First-principles data

With GGA-PBEsol, we obtain for SiGeO4 (space group I-4, #82) (3/3 superlattice) a mean atomic volume of 15.5 Å³ per atom.

With r²SCAN, we obtain for CaPt4Sn2 (space group P42/mnm, #136) an interband part of Im ε(ω) at a photon energy of 3 eV of 11 and an interband part of Im ε(ω) at a photon energy of 5 eV of 6.8.